Computed values

Crystal	Space group	Method	Remark	Result
orthorhombic LaIrTe	Pnma, orthorhombic	r²SCAN	-	net magnetic moment 0.00 μB per formula unit
EuRu2As2	I4/mmm	r²SCAN	-	total magnetic moment 6.90 μB/formula unit
cubic Sr₃PN	Pm3̄m, cubic	r²SCAN	-	magnetic moment 0.00 μB per formula unit
monoclinic Al₂VO₄(PO₄)	C2, monoclinic	r²SCAN	-	magnetic moment per formula unit 0.00 μB
orthorhombic Co₂Au₃In₂Bi	Pmm2, orthorhombic	GGA-PBEsol	another spin order may be lower	magnetic moment per formula unit 2.96 μB
rock-salt EuSe	Fm-3m	r2SCANh	-	magnetic moment 7.0 μB per formula unit
double perovskite Ba₂CuOsO₆	-	r²SCAN	-	magnetic moment 2.34 μB per formula unit
trigonal Sn₂VMo₂Te₁₀	P3̄m1, trigonal	HSE	another spin order may be lower	magnetic moment per formula unit 1.19 μB
tetragonal MnFe₂Pt	I4/mmm, tetragonal	GGA-PBEsol	not the ground state	net magnetic moment 8.63 μB per formula unit
BaPt3ZnAl4	Cmcm	r2SCAN+rVV10	-	net magnetisation 0.00 μB per formula unit
tetragonal MoMn₃C	P4/mmm, tetragonal	r²SCAN	-	net moment 3.0 μB/formula unit
monoclinic Fe₃Co₂Ni	P2/m, monoclinic	PW91	another spin order may be lower	total spin moment 12.74 μB/formula unit